At the r2SCAN+rVV10 shifted to the HSE06 gap level, KCdNpCl6 (potassium cadmium neptunium chloride) (P-31c) shows a refractive index perpendicular to the c axis at 589 nm of 1.74 and a n_c(589 nm) of 1.70.
According to r2SCAN+rVV10 shifted to the HSE06 gap, CsLi2I2Cl (Cmcm) has a refractive index at 589 nm for light polarized along a of 1.80, a RI at 589 nm (along b) of 1.78 and a n_c(589 nm) of 1.80.
According to r2SCAN shifted to the HSE06 gap, HfTi2Pd4Sb4 (hafnium titanium palladium antimonide) (I-42m) has a refractive index perpendicular to the c axis at 589 nm of 5.46 and a n_c(589 nm) of 4.71.
According to r2SCAN+U+rVV10 shifted to the HSE06 gap, CdInVCl6 (cadmium indium vanadium chloride) (C2) has a n(589 nm) at 38° from c of 1.16, a RI at 589 nm (along b) of 1.86 and a refractive index at 589 nm for light polarized at 37° to a of 1.92.
According to r2SCAN shifted to the HSE06 gap, calcium metavanadate (C2/c) has a n(589 nm) at 12° from c of 1.92, a refractive index at 589 nm for light polarized at 31° to a of 1.95 and a RI at 589 nm (along b) of 2.00.
At the r2SCAN+U+rVV10 shifted to the HSE06 gap level, KTl2VCl6 (potassium thallium vanadium chloride) (R-3) shows a refractive index perpendicular to the c axis at 589 nm of 1.91 and a n_c(589 nm) of 1.93.
At the r2SCAN shifted to the HSE06 gap level, Cd2OS (Pnma) shows a refractive index at 589 nm for light polarized along a of 2.56, a RI at 589 nm (along b) of 2.50 and a n_c(589 nm) of 2.72.
According to r2SCAN shifted to the HSE06 gap, RbNaOsF6 (rubidium sodium osmium fluoride) (P312) has a refractive index perpendicular to the c axis at 589 nm of 1.47 and a n_c(589 nm) of 1.45.
At the r2SCAN+rVV10 shifted to the HSE06 gap level, C14H11GdN2O11 (P-1) shows a n(589 nm) at 21° from c of 1.58, a principal refractive index at 589 nm (22° from b) of 1.95 and a refractive index at 589 nm for light polarized at 27° to a of 2.05.
At the r2SCAN shifted to the HSE06 gap level, Ba3Co(CN)3 (P63/m) shows a refractive index perpendicular to the c axis at 589 nm of 4.16 and a n_c(589 nm) of 2.80.
At the r2SCAN shifted to the HSE06 gap level, Mg2ZnF6 (Pnnm) shows a refractive index at 589 nm for light polarized along a of 1.39, a RI at 589 nm (along b) of 1.42 and a n_c(589 nm) of 1.41.
According to r2SCAN shifted to the HSE06 gap, Li5CuS3 (lithium copper sulfide) (C2/c) has a refractive index at 589 nm normal to the bc plane of 2.14, a RI at 589 nm (along b) of 2.17 and a n_c(589 nm) of 2.20.
At the r2SCAN+rVV10 shifted to the HSE06 gap level, RbCeTeCl2 (Cmcm) shows a refractive index at 589 nm for light polarized along a of 2.16, a RI at 589 nm (along b) of 1.86 and a n_c(589 nm) of 2.15.
According to r2SCAN shifted to the HSE06 gap, Li6SeO6 (R-3) has a refractive index perpendicular to the c axis at 589 nm of 1.75 and a n_c(589 nm) of 1.78.
At the r2SCAN+rVV10 shifted to the HSE06 gap level, Cs2P3 (Fmmm) shows a refractive index at 589 nm for light polarized along a of 3.61, a RI at 589 nm (along b) of 2.36 and a n_c(589 nm) of 4.23.
At the r2SCAN+rVV10 shifted to the HSE06 gap level, C10H16Ga2 (P21/c) shows a n(589 nm) at 4° from c of 1.75, a RI at 589 nm (along b) of 1.83 and a refractive index n for 589 nm light polarised nearly normal to the b–c plane of 1.90.
At the r2SCAN+rVV10 shifted to the HSE06 gap level, TlCaPO4 (P21/m) shows a refractive index n for 589 nm light polarised nearly normal to the b–c plane of 1.82, a RI at 589 nm (along b) of 1.83 and a n(589 nm) at 5° from c of 1.84.
At the r2SCAN+rVV10 shifted to the HSE06 gap level, BaAl2SnS6 (barium aluminum tin sulfide) (C2/c) shows a refractive index at 589 nm for light polarized at 45° to a of 2.61, a RI at 589 nm (along b) of 2.62 and a n(589 nm) at 28° from c of 2.81.
According to r2SCAN+rVV10 shifted to the HSE06 gap, FrGdCdSe3 (francium gadolinium cadmium selenide) (Cmcm) has a refractive index at 589 nm for light polarized along a of 2.52, a RI at 589 nm (along b) of 2.39 and a n_c(589 nm) of 2.55.
According to r2SCAN+rVV10 shifted to the HSE06 gap, diyttrium tritelluride (P-1) has a principal refractive index at 589 nm (43° from b) of 3.48, a refractive index n for 589 nm light polarised nearly normal to the b–c plane of 3.54 and a n(589 nm) at 39° from c of 3.60.
At the r2SCAN shifted to the HSE06 gap + SOC level, Ag3BiTe3 (silver bismuth telluride) (R-3) shows a refractive index perpendicular to the c axis at 589 nm of 3.83 and a n_c(589 nm) of 4.35.
At the r2SCAN shifted to the HSE06 gap + SOC level, LuSAt (Pmmn) shows a refractive index at 589 nm for light polarized along a of 2.68, a RI at 589 nm (along b) of 2.40 and a n_c(589 nm) of 2.46.
According to r2SCAN shifted to the HSE06 gap, Na3Ag3CdCl8 (sodium silver cadmium chloride) (R-3m) has a refractive index perpendicular to the c axis at 589 nm of 1.80 and a n_c(589 nm) of 1.81.
At the r2SCAN shifted to the HSE06 gap + SOC level, Tl3Y2BiS6 (thallium yttrium bismuth sulfide) (C2/m) shows a RI at 589 nm (along b) of 3.62, a n(589 nm) at 50° from c of 3.65 and a refractive index at 589 nm for light polarized at 33° to a of 3.83.